| crystal | symmetry | theory | result |
|---|---|---|---|
| CoNi2B3 | C2/m, #12 | PET-OMat-S (machine-learned potential) | unit-cell volume 190.8 Å³; number of formula units Z 4 |
| GaAl4PSb4 | R3m | MACE-MPA-0 (machine-learned potential) | unit cell volume (hexagonal axes) 833.7 Å³; number of atoms in the cell 30; volume per atom 27.79 Å³ |
| FePt2Ni | P4/mmm, #123 | EAM (force field) | volume of the unit cell 50.90 Å³; number of atoms in the cell 4 |
| LiNbO3-type ZnTiO3 | R3c, #161 | r2SCANh | unit cell volume (hexagonal axes) 306.4 Å³; number of atoms in the cell 30; volume per atom 10.21 Å³ |
| Bi3ScCr2O12 | C2/c, #15 | r2SCAN | unit cell volume 990.7 Å³; number of formula units Z 4 |
| In2Sn7 | P-31m, #162 | PBEsol | cell volume (9 atoms) 238.0 Å³; volume per atom 26.44 Å³ |
| RhPd | P3m1 | PET-OMat-S (machine-learned potential) | unit cell volume (Z = 2) 58.73 Å³ |
| Fe3GaO6 | C2/m, #12 | r2SCAN+U | unit-cell volume 868.8 Å³; number of formula units Z 8 |
| K2HfMoO6 | P4/mmm, #123 | PBEsol | volume of the unit cell 129.3 Å³; number of formula units Z 1 |
| orthorhombic perovskite MgTiO3 | - | rigid-ion Morse (force field) | cell volume V (20 atoms) 201.6 Å³ |
| MnRhGa | P63/mmc | r2SCAN | conventional cell volume (6 atoms) 85.08 Å³ |
| AgCO3 | R-3c, #167 | OFR2 | cell volume V (hexagonal axes) 337.2 Å³; number of formula units Z 6 |
| SnMoS4 | P-6m2, #187 | LDA | unit cell volume 112.5 Å³; number of formula units Z 1; volume per atom 18.75 Å³ |
| V5W4 | P-3m1, #164 | PBEsol | conventional cell volume 127.2 Å³; number of atoms in the cell 9 |
| Ge2BiSbTe5 | Cm, #8 | PET-OMat-S (machine-learned potential) | volume of the conventional unit cell 598.8 Å³; number of formula units Z 2 |
| Hf4AuSiC2 | Amm2, #38 | PBEsol | volume of the unit cell (16 atoms) 249.3 Å³ |
| Sn2O4Se | Cm, #8 | r2SCAN+rVV10 | unit cell volume (154 atoms) 2244 Å³ |
| ZnInHfN3 | Pm | r2SCAN | cell volume V 961.2 Å³; number of formula units Z 12 |
| KBe2Bi2 | I4/mmm, #139 | r2SCAN | unit cell volume (10 atoms) 255.4 Å³ |
| NbMnIrAl | F-43m, #216 | r2SCAN | unit-cell volume 225.5 Å³; number of formula units Z 4; volume per atom 14.10 Å³ |
| Tl4CdTe3 | Iba2 | r2SCAN+rVV10 | cell volume V 1037 Å³; number of atoms in the cell 32 |
| hexagonal NbB2 | - | PET-OMATPES (a learned potential that was trained on r2SCAN), at its own relaxed structure and not DFT's | cell volume 28.05 Å³; number of atoms in the cell 3 |
| GeSi5N8 | Pm | PBEsol | unit cell volume (14 atoms) 150.8 Å³ |
| Zr8Pd3Cu | P4/mmm, #123 | r2SCAN | volume of the conventional unit cell (Z = 1) 238.3 Å³; volume per atom 19.86 Å³ |
| Zn | I-43d, #220 | LDA | unit cell volume 171.9 Å³; number of atoms in the cell 12 |
| Mo2O2ICl7 | P1, #1 | r2SCAN+rVV10 | unit cell volume 289.7 Å³; number of formula units Z 1; volume per atom 24.14 Å³ |
| Na3TaSe4 | I-42m | PBEsol | conventional cell volume (16 atoms) 509.2 Å³ |
| BaSrRh4Ge2As2 | Amm2, #38 | r2SCAN | conventional cell volume 415.5 Å³; number of atoms in the cell 20; volume per atom 20.78 Å³ |
| Mo6Fe4Co2B | Fd-3m | PBE | unit cell volume (104 atoms) 1298 Å³; volume per atom 12.48 Å³ |
| La5ScSb3 | I4/mmm, #139 | r2SCAN | volume of the conventional unit cell (Z = 4) 1138 Å³; volume per atom 31.62 Å³ |
| rock-salt GeS | Fm-3m | r2SCAN | cell volume V 156.8 Å³; number of atoms in the cell 8 |
| Y2ScN3 | Immm, #71 | r2SCAN | unit-cell volume (12 atoms) 163.2 Å³ |